Calculated properties

crystal & symmetry & theory & magnetic moment per formula unit [μB] \\
\hline
Li2MgSe2 & R3m, rhombohedral & r²SCAN+rVV10 & 0.00 \\